monoclinic BiCoO₅P in P2₁/c, monoclinic by r2SCAN+U -> net magnetic moment 0.00 μB/formula unit
tetragonal NiSmSi in I4₁md, tetragonal by LDA+U (remark: another spin order may be lower) -> net magnetic moment 5.32 μB/formula unit
orthorhombic Sn₃SeS₂ in Pnma, orthorhombic by r²SCAN -> net magnetic moment 0.00 μB/formula unit
monoclinic Sn₃ZnCuP₅ in P2₁, monoclinic by r2SCAN+rVV10 -> net magnetic moment 0.00 μB/formula unit
rhombohedral Bi₂O₃ in R3̄c, rhombohedral by r2SCAN+rVV10 -> net magnetic moment 0.00 μB/formula unit
monoclinic Fe₂YO₄ in C2/m, monoclinic by r2SCAN+U -> net magnetic moment 0.00 μB/formula unit
MgGa2Te2Se2 in C2 by r2SCAN+rVV10 -> net magnetic moment 0.00 μB/formula unit
trigonal Cu₄Y₃ErGe₄ in P3m1, trigonal by r2SCAN+rVV10 (remark: 4f moments left out) -> net magnetic moment 0.00 μB/formula unit
hexagonal Ti₃Mg₂O₈ in P6₃mc, hexagonal by r²SCAN -> net magnetic moment 0.00 μB/formula unit
orthorhombic HgMg₂Li₃ in Amm2, orthorhombic by r2SCAN+rVV10 -> net magnetic moment 0.00 μB/formula unit
rhombohedral TaSBr in R3m, rhombohedral by optB86b-vdW -> net magnetic moment 0.00 μB/formula unit
V2W3SiC4 in P-6m2 by PBE -> net magnetic moment 0.00 μB/formula unit
BiOS in Cmce by optB86b-vdW -> net magnetic moment 0.00 μB/formula unit
tetragonal Ti₂Ca₂SrO₇ in I4/mmm, tetragonal by r²SCAN -> net magnetic moment 0.00 μB/formula unit
cubic SiB₃O₆ in Pa3̄, cubic by r²SCAN -> net magnetic moment 0.00 μB/formula unit
monoclinic CuTaSr₃As₄ in C2, monoclinic by PBE -> net magnetic moment 0.00 μB/formula unit